Calculated properties

With r²SCAN, we obtain for Au2Ca3Ga4 (C2/m, monoclinic) an interband part of Im ε(ω) at a photon energy of 0.5 eV of 50, an interband part of Im ε(ω) at a photon energy of 0.75 eV of 30, an interband part of Im ε(ω) at a photon energy of 1 eV of 27, an interband part of Im ε(ω) at a photon energy of 1.25 eV of 26, an interband part of Im ε(ω) at a photon energy of 1.5 eV of 30 and an interband part of Im ε(ω) at a photon energy of 2 eV of 24.
With GGA-PBEsol, we obtain for BaB2ZrS3O3 (P1) a lowest optical phonon frequency at Γ (imaginary shown as negative) of 85.47 cm-1, a mean clamped-ion dielectric constant of 5.104 and a direction-averaged n(0) of 2.259.
With r²SCAN, we obtain for a (100)-oriented Ba2In surface (Pnma, orthorhombic) (outermost layer Ba, subsurface Ba and In) a vertical relaxation of surface barium (negative towards the centre of the slab) of -0.13 Å.
With r2SCAN with hybrid band edges, we obtain for the interface between a-Nb2Ti2O9 and 4H-SiC (remark: a learned potential made the glass; this method failed a lab check: barrier for electrons) a conduction band offset (Nb2Ti2O9 relative to 4H-SiC) of -0.139 eV.
With r²SCAN, we obtain for rubidium pentahydrogen bis(phosphate) (C2/c, monoclinic) (remark: has imaginary modes; without LO-TO splitting) a highest phonon wavenumber at q = 0 (without LO–TO splitting) of 3101 cm-1.
Calculations on Pd7Te3 (C2/m, monoclinic) with r²SCAN yield a shear modulus μ of 24 GPa and a Young's modulus of 66 GPa.
With r²SCAN, we obtain for Cd2Fr2O3 (C2/m, monoclinic) a Cd–O nearest-neighbor distance of 2.14 Å and a Fr–O nearest-neighbor distance of 3.00 Å.
With r²SCAN, we obtain for MgNi3Si6 (R-3m, rhombohedral) a real dielectric function ε1(633 nm) of 7.5 and an imaginary part of the dielectric function at 633 nm of 15.
Calculations on orthorhombic IrO3Sr with r²SCAN yield an average linear coefficient of thermal expansion (CTE) at 100 K of 2.8 10⁻⁶/K, an average linear coefficient of thermal expansion (CTE) at 200 K of 5.2 10⁻⁶/K, an average linear coefficient of thermal expansion (CTE) at 300 K of 6.6 10⁻⁶/K, an average linear coefficient of thermal expansion (CTE) at 400 K of 7.4 10⁻⁶/K, an average linear coefficient of thermal expansion (CTE) at 500 K of 7.8 10⁻⁶/K and an average linear coefficient of thermal expansion (CTE) at 700 K of 8.1 10⁻⁶/K.
With HISS, we obtain for K (Im-3m) (-1% biaxial strain in the (001) plane) a density of electronic states g(E) within roughly 0.2 eV on either side of the Fermi level of 0.666 states/eV per atom and a mean Fermi velocity ⟨vF⟩ of 9.447 10⁵ m/s.
With GGA-PBEsol, we obtain for ZrNi4Ga (F-43m) a formation energy from the elements of -0.5 eV atom⁻¹.
Calculations on O8Sr3Ti2V (P-3m1, trigonal) with r2SCAN+U yield a maximum spin moment within an atomic sphere of 2.09 μB.
With HSE06, we obtain for SnSi2N4 (Cc) a cell parameter a of 6.644 Å, a unit-cell edge length b of 9.768 Å and a lattice constant c of 5.812 Å.
Calculations on Ba5OSb2Te (P4/mmm, tetragonal) with TASK yield an electron effective mass m* of 0.31 m₀.
With r2SCAN+rVV10, we obtain for Sn0.61Zn0.2Hf0.19O1.8 glass (remark: a learned potential made the glass; this method failed its lab check; its conductivities tend to be low) a thermal conductivity (Allen-Feldman, 300 K) of 0.821 W/(m K) and a heat diffusivity at 300 K of 0.324 mm²/s.
With r²SCAN, we obtain for Au4Ca3Zn2 (C2/m, monoclinic) a principal EFG component Vzz at the Zn site of 4.69 ×10²¹ V/m², an asymmetry parameter η of the Zn EFG tensor of 0.12, an absolute value of the nuclear quadrupole coupling constant of zinc of 13.8 MHz and a highest pure quadrupole resonance frequency of zinc of 4.14 MHz.